Calculated properties

P1 Te2 Zr2 in P3̄m1, No. 164 by optB86b-vdW => cell volume V 126.0 Å³, number of formula units Z 1
hcp Al by PBEsol => cell volume V (2 atoms) 32.61 Å³, volume per atom 16.31 Å³
rock-salt DyAs by vdW-DF2 => cell volume V 211.6 Å³, number of formula units Z 4
BaRu2P2 in I4/mmm by PBEsol => cell volume V (Z = 2) 192.5 Å³
BaCdP2O7 in P-1 by r2SCAN => cell volume V 299.2 Å³, number of formula units Z 2
O5 Sc1 Ti2 in C2/c, No. 15 by PBEsol => cell volume V (Z = 4) 349.4 Å³, volume per atom 10.92 Å³
C4 Nb1 Si2 W1 in P3m1, No. 156 by r2SCAN => cell volume V 94.86 Å³, number of atoms in the cell 8
ScGaO3 in Pcca by HSEsol+SOC => cell volume V 226.2 Å³, number of atoms in the cell 20
CoAu4 in P-1 by PET-OMat-S (machine-learned potential) => cell volume V 83.96 Å³, number of atoms in the cell 5, volume per atom 16.79 Å³
Cr1 Si1 in P4/nmm, No. 129 by PBEsol => cell volume V 46.04 Å³, number of formula units Z 2
Ta2MoTe6 in C2/m by r²SCAN+D4 => cell volume V 492.5 Å³, number of formula units Z 2, volume per atom 27.36 Å³
Mn4 Nb1 Zr1 in P3̄m1, No. 164 by r2SCAN => cell volume V (12 atoms) 195.2 Å³
WP2 in Cmc21 by PET-MAD-S 1.6 (machine-learned potential) => cell volume V 177.8 Å³, number of atoms in the cell 12, volume per atom 14.82 Å³
S4 Se4 Sn3 Ta1 in P3m1, No. 156 by r²SCAN+D3(BJ) => cell volume V (Z = 1) 278.6 Å³
Al1 Sb1 in P4₂/mnm, No. 136 by SCAN+rVV10 => cell volume V (8 atoms) 245.8 Å³, volume per atom 30.73 Å³
Bi2 Pt3 Se2 in I2₁3, No. 199 by SevenNet-0 (machine-learned potential) => cell volume V (28 atoms) 645.8 Å³, volume per atom 23.07 Å³
C15 LuFe₂ in Fd3̄m, No. 227 by r2SCAN => cell volume V (Z = 8) 375.4 Å³, volume per atom 15.64 Å³
N1 W1 in I4₁md, No. 109 by PBEsol => cell volume V (Z = 4) 80.34 Å³
GaAlB2N4 in Amm2 by PET-OMAD-S (machine-learned potential) => cell volume V (16 atoms) 131.3 Å³
Cu3Au-type MnPt₃ by r2SCAN => cell volume V 59.72 Å³, number of atoms in the cell 4
Ag1 Au2 F2 S1 in Immm, No. 71 by PBEsol => cell volume V 201.3 Å³, number of formula units Z 2
Al2 As4 In3 Sb1 in R3m, No. 160 by GFN1-xTB (tight binding) => cell volume V (hexagonal axes) 776.8 Å³, number of atoms in the cell 30, volume per atom 25.89 Å³
KMgRhF6 in P312 by rev-vdW-DF2 => cell volume V (Z = 1) 139.8 Å³
F6 Fe1 Rb1 in R3̄m, No. 166 by PBEsol => cell volume V (hexagonal axes, Z = 3) 369.5 Å³